compound  space group  theory  V/N [Å³ per atom]
Ba2Ir9Al9  P4/nmm  r2SCAN+rVV10  18
GaB₃N₄  Cm  r²SCAN  7
SrAu₄Si₂  Cmmm  r²SCAN  19
RaB2H6  R3m  r2SCAN+rVV10  12